[r²SCAN] Ni3B (Pnma, orthorhombic): resistivity at 300 K (a) = 29 μΩ cm, resistivity at 300 K (b) = 14 μΩ cm, resistivity at 300 K (c) = 14 μΩ cm [measured: resistivity = 21 μΩ cm (298 K)]
[LDA] B2 AlPd: density of states within about 0.4 eV of the Fermi level = 0.313 states/eV per atom
[r²SCAN with HSE06 band edges] GaN, substitutional As impurity at the Ga site (As_Ga), at the chemical potential limit most favorable to the defect: formation energy with Fermi level in mid gap = 2.77 eV
[r²SCAN] Y3Ni2RhIn3 (P-62m): interband ε2 (3 eV) = 11, interband ε2 (5 eV) = 6.1
[r²SCAN] hexagonal Mn3Ge (P63/mmc, hexagonal): strain at the best match to Si(111) that keeps its symmetry = 16.9 %, smallest cell that fits Si(111) within 2% = 167 Å², strain at the best simple match to Si(111) that keeps its symmetry = 24.6 %, strain at the best simple match to Si(111) = 12.7 %
[Meep, on r²SCAN] AgPt5P (P4/mmm, tetragonal): wire-grid extinction ratio at 248 nm = 23.6 dB, wire-grid transmittance at 248 nm = 44 %
[r²SCAN+DMFT at 600 K with a fixed double counting, paramagnetic] TiV2C2 (R-3m), double counting: fixed, bands: r2scan, kelvin: 600: paramagnet's gap by DMFT = 0.0 eV, mass enhancement by DMFT = 1.16, electronic heat capacity coefficient γ by DMFT, per formula unit = 4.1 mJ/(mol K²), paramagnet's largest lasting local moment along one axis by DMFT = 0.10 μB, largest instantaneous local moment along one axis by DMFT = 1.71 μB
[HSE] PtSr3P2 (Pnma, orthorhombic): computed band gap = 0.57 eV
[r²SCAN] TaHfCa2N4 (P2/m, monoclinic): colour CIELAB (L*) = 44, colour CIELAB (a*) = -3, colour CIELAB (b*) = -21, colour CIELAB (C*) = 21
[r²SCAN+rVV10] InCuCsCl6 (C2, monoclinic): electron mass (at 4° from [101]) = 7.1 m_e, electron mass (along b) = 8.4 m_e, electron mass (at 4° from [10−1]) = 31 m_e
[r²SCAN+rVV10 shifted to the HSE06 gap] C13H13BrN2O4 (P-1, triclinic): onset of direct absorption at 1 per μm = 3.05 eV, computed onset above band gap = 0.04 eV, onset of direct absorption at 10 per μm = 3.86 eV, direct absorption at 589 nm = 0.00 per μm, efficiency of an ideal solar cell 0.5 μm thick by direct absorption = 1.9 %
[r²SCAN+rVV10] PaSc2Rb2Te6 (C2/m, monoclinic): site moments (Pa) = 1.05 μB